In3Ga3Sb2AsP3 (space group Cm, No. 8) | PET-MAD-S 1.6 (machine-learned potential) | cell volume 624.5 Å³ | number of formula units Z 2
K2PdBi2 intermetallic (space group Cmcm, No. 63) | r²SCAN | cell volume (20 atoms) 687.4 Å³
ordered Ti0.5Hf0.5C (space group P4/mmm, No. 123) | MACE-MPA-0 (machine-learned potential) | cell volume 46.29 Å³ | number of atoms in the cell 4 | volume per atom 11.57 Å³
VCuCd2 intermetallic (space group P4/mmm, No. 123) | GGA-PBEsol (remark: not the ground state) | cell volume (Z = 1) 65.77 Å³ | volume per atom 16.44 Å³